Ga₂CaLi₄ (space group P4₂/mnm) | r²SCAN | volume of the conventional unit cell 275.7 Å³ | number of formula units Z 2 | volume per atom 19.69 Å³
CuZnGa (space group P-62m) | PET-OMat-S (machine-learned potential) | conventional cell volume (Z = 3) 130.2 Å³ | volume per atom 14.47 Å³
Al₇GaAs₈ (space group P3m1) | GGA-PBEsol | cell volume 365.1 Å³ | number of formula units Z 1
cubic PbHfO3 (space group Pm-3m) | GGA-PBEsol | unit-cell volume 69.28 Å³ | number of atoms in the cell 5 | volume per atom 13.86 Å³
GaPa₆Si (space group Fm3̄m) | r²SCAN | unit-cell volume (Z = 4) 714.2 Å³
Co₂Mn₃Ge₃ (space group P6₃/mcm) | r²SCAN | unit cell volume (Z = 2) 209.8 Å³
Nb₂PbBaO₆ (space group P4/mmm) | SevenNet-0 (machine-learned potential) | unit cell volume 140.7 Å³ | number of formula units Z 1
AgInS2 (space group Pna21) | r²SCAN | unit-cell volume 394.6 Å³ | number of atoms in the cell 16
ZnTeO4 (space group P21/c) | HSE | cell volume V (12 atoms) 135.7 Å³
Pt₆PbCaO₈ (space group Pm3̄) | GGA-PBEsol | cell volume (16 atoms) 197.4 Å³ | volume per atom 12.34 Å³
Li2HgCl4 (space group I-42m) | LDA | cell volume V 308.3 Å³ | number of formula units Z 2
BaRb₂O₂ (space group P3̄m1) | r2SCAN+rVV10 | cell volume 121.0 Å³ | number of formula units Z 1
Re₂WB (space group Cmcm) | r²SCAN | cell volume (Z = 4) 201.3 Å³
PdRb₂Te₂ (space group Immm) | r²SCAN | unit cell volume (10 atoms) 356.2 Å³
AgNi (space group Pmma) | MACE-MPA-0 (machine-learned potential) | cell volume (4 atoms) 57.82 Å³
AgW₅ (space group Cmmm) | r²SCAN | volume of the conventional unit cell (Z = 2) 194.1 Å³
PtIrSi (space group P4/nmm) | r²SCAN | unit cell volume (Z = 2) 90.06 Å³ | volume per atom 15.01 Å³
Al₂SbBi (space group R3m) | r²SCAN | conventional cell volume (hexagonal axes, Z = 3) 371.7 Å³
CdMg4S2Te3 (space group Cm) | GGA-PBEsol | unit-cell volume (20 atoms) 576.0 Å³ | volume per atom 28.80 Å³
BiAcTe (space group P2₁/m) | r2SCAN+rVV10 | cell volume (6 atoms) 211.6 Å³
Sc₂MgO₄ (space group Fd3̄m) | r²SCAN | cell volume V 668.6 Å³ | number of atoms in the cell 56
Nb₇Ti (space group P4/mmm) | r2SCAN+D3(BJ)-ATM | cell volume 141.7 Å³ | number of formula units Z 1
NbInCs₂S₄ (space group I4̄2m) | r2SCAN+rVV10 | volume of the unit cell 517.1 Å³ | number of atoms in the cell 16
Zr₄Hf₄Sc₃ (space group Immm) | GGA-PBEsol | unit-cell volume (22 atoms) 487.3 Å³
IrCoNiCu (space group Pmm2) | PET-OMat-S (machine-learned potential) | volume of the conventional unit cell (Z = 1) 48.12 Å³
V₃O₄F₂ (space group P1) | r2SCAN+U | unit-cell volume (18 atoms) 191.0 Å³
Cd₃Zn₂MgO₆ (space group C2) | GGA-PBE | cell volume (Z = 2) 351.6 Å³
Mo₂AlN₅ (space group P3̄) | r²SCAN | unit cell volume (Z = 10) 1130 Å³
rock-salt lithium hydride | GGA-PBEsol | volume of the unit cell 63.04 Å³ | number of formula units Z 4
AlGa₁₄In (space group Amm2) | r²SCAN | volume of the unit cell 585.0 Å³ | number of formula units Z 2 | volume per atom 18.28 Å³
ZnY₂Ge (space group C2/m) | HSE | unit cell volume (8 atoms) 179.7 Å³ | volume per atom 22.46 Å³
Zr3SnH (space group Pm-3m) | GGA-PBE | cell volume V (Z = 1) 90.35 Å³ | volume per atom 18.07 Å³